Calculated properties

We ran r2SCAN on Sr5Ga2Sn (space group I4/mcm, No. 140) and found that its EFG Vzz (Ga) is -6.17 ×10²¹ V/m², its asymmetry parameter η of the Ga EFG tensor is 0.06, its magnitude of e²qQ/h at the Ga site is 25.5 MHz, its Ga NQR frequency ν_NQR (highest line) is 12.8 MHz, its EFG Vzz (Sn) is 0.33 ×10²¹ V/m² and its asymmetry parameter η of the Sn EFG tensor is 0.00.

We ran r²SCAN+rVV10 on C5H7Cl3N2O (space group P2_1/c, No. 14) and found that its EFG Vzz (O) is -13.2 ×10²¹ V/m², its asymmetry parameter η of the O EFG tensor is 0.87, its magnitude of e²qQ/h at the O site is 8.16 MHz and its O NQR frequency ν_NQR (highest line) is 2.21 MHz.

When Ca5MgIn4 (space group P4/mmm, No. 123) is calculated with r2SCAN, the EFG Vzz (Mg) is 0.45 ×10²¹ V/m², the asymmetry parameter η of the Mg EFG tensor is 0.00, the magnitude of e²qQ/h at the Mg site is 2.15 MHz and the Mg NQR frequency ν_NQR (highest line) is 0.645 MHz.

When Mg7In2Ga2 (space group C2/m, No. 12) is calculated with r2SCAN, the EFG Vzz (In) is 6.97 ×10²¹ V/m², the asymmetry parameter η of the In EFG tensor is 0.26, the magnitude of e²qQ/h at the In site is 130 MHz, the In NQR frequency ν_NQR (highest line) is 21.6 MHz, the EFG Vzz (Ga) is -5.79 ×10²¹ V/m² and the asymmetry parameter η of the Ga EFG tensor is 0.91.

We ran r2SCAN on Zr2CuGeSi3 (space group Cmcm, No. 63) and found that its EFG Vzz (Cu) is 0.95 ×10²¹ V/m², its asymmetry parameter η of the Cu EFG tensor is 0.11, its magnitude of e²qQ/h at the Cu site is 5.07 MHz, its Cu NQR frequency ν_NQR (highest line) is 2.54 MHz, its EFG Vzz (Ge) is -11.5 ×10²¹ V/m² and its asymmetry parameter η of the Ge EFG tensor is 0.15.

We ran r²SCAN+rVV10 on Co2PdTe3 (space group P2_1/m, No. 11) and found that its EFG Vzz (Pd) is -4.59 ×10²¹ V/m², its asymmetry parameter η of the Pd EFG tensor is 0.03, its magnitude of e²qQ/h at the Pd site is 73.2 MHz and its Pd NQR frequency ν_NQR (highest line) is 22.0 MHz.

When Li2SeO4·H2O (space group P2_1, No. 4) is calculated with r2SCAN, the EFG Vzz (Se) is -1.51 ×10²¹ V/m² and the asymmetry parameter η of the Se EFG tensor is 0.20.

When Sr2Pd6GaSi (space group C2/m, No. 12) is calculated with r2SCAN, the EFG Vzz (Sr) is 1.09 ×10²¹ V/m², the asymmetry parameter η of the Sr EFG tensor is 0.28, the magnitude of e²qQ/h at the Sr site is 8.05 MHz, the Sr NQR frequency ν_NQR (highest line) is 1.33 MHz, the EFG Vzz (Ga) is -13.8 ×10²¹ V/m² and the asymmetry parameter η of the Ga EFG tensor is 0.22.